Computed values

With r2SCAN+rVV10, we obtain for C6H4BrNO2 in P21/c a cell volume of 612.1 Å³ and a number of atoms in the cell of 56.

Calculations on SnHfO3 in R3m with r2SCAN yield a unit cell volume (hexagonal axes, Z = 3) of 213.3 Å³.